Calculated properties

With r2SCAN+rVV10, we obtain for Ba3SrI8 (space group I4/mmm) a volume of 45.6 Å³/atom.
Calculations on Cl at the O position in high-temperature WLa2O6 (Wyckoff position 2a (0, 0.45, 0.54)) with r2SCAN with HSE06 band edges (remark: further charges may be stable) yield a zero phonon line (hole capture at charge 0) of 3.29 eV, a relaxation energy (hole capture at charge 0) of 0.96 eV, a mean phonon energy (hole capture at charge 0) of 68 meV, a lower bound on the Huang Rhys factor (hole capture at charge 0) of 14.0, a classical barrier to nonradiative capture (hole capture at charge 0) of 1.43 eV and an emission peak if radiative (hole capture at charge 0) of 2.34 eV.
With r2SCAN, we obtain for W3VNb4 (space group Pmmm) a volume of 16.7 Å³/atom.
Calculations on Pa2O2Se2S (space group R-3m) with HSE06 yield a calculated band gap of 1.23 eV.
Calculations on H in an interstitial position in barium tungsten oxide-II (at the defect's most favorable μ limit) with r2SCAN with HSE06 band edges yield a formation energy with Fermi level at valence band top (charge +1) of -2.28 eV, a formation energy with Fermi level at valence band top (charge 0) of 1.47 eV and a formation energy with Fermi level at valence band top (charge -1) of 5.98 eV.
Calculations on ZnTl2CsBr5 (space group I4/mcm) with HSE06 yield a calculated band gap of 3.99 eV.
With PBEsol, we obtain for Ru3RhCo3 (space group R3m) a net moment of 0.54 μB/atom.
With r2SCAN, we obtain for W3HfTl2O12 (space group R-3m) an energy above hull of 22 meV/atom, a cohesive energy of 6.16 eV/atom, a density of 7.85 g/cm³ and a formation energy with spin-orbit coupling of -2.319 eV/atom.
With r2SCAN, we obtain for Ga2CoMgBa (space group P4/mmm) a volume of 21.6 Å³/atom.
With PBEsol, we obtain for Al3Ga2P3As2 (space group Imm2) a lowest optical phonon at the zone centre (negative if imaginary) of 77.81 cm⁻¹, a mean electronic relative permittivity of 9.797, a mean lattice thermal conductivity at 300 K of 29.01 W/(m K), a mean lattice thermal conductivity at 300 K with a single isotope of each element of 29.37 W/(m K) and a long-wavelength refractive index (mean over directions) of 3.130.
Calculations on ReBa2RbN4 (space group P21) with r2SCAN yield a quadrupole coupling size (Re) of 517 MHz and a highest NQR line (Re) of 152 MHz.
With r2SCAN, harmonic, we obtain for NiLi2Si (space group F-43m) a lowest optical phonon at Γ (negative if imaginary) by r2SCAN of 227 cm⁻¹, a highest phonon at Γ without the LO shift by r2SCAN of 507 cm⁻¹, a lowest phonon among the waves that double the cell (negative if imaginary) by r2SCAN of 131 cm⁻¹, a most imaginary phonon (negative, or 0 if there is none) by r2SCAN of 0 cm⁻¹, a top of the phonon spectrum by r2SCAN of 524 cm⁻¹ and a mean phonon frequency by r2SCAN of 310 cm⁻¹.
With diffusion Monte Carlo on cohesion (with LDA's fixed nodes, against r2SCAN), we obtain for Mg2Si5N8 (space group Cc) a correction by diffusion Monte Carlo to the cohesive energy of 0.07 eV per atom.
With r2SCAN, we obtain for SnCu2O3 (space group Imm2) a states at Fermi level with spin-orbit coupling of 0.17 per eV per atom.
With r2SCAN+rVV10, we obtain for Zn4Ni3Ta3Cs6As10 (space group P-4m2) a net moment of 0.00 μB/atom.
With r2SCAN+rVV10 with HSE06 band edges, we obtain for Ca vacancy in Ca3In2As4 (space group Pnnm) (site 4g at 0.28 0.2 0, in the growth that favours it most) a formation energy with Fermi level in mid gap of 0.98 eV.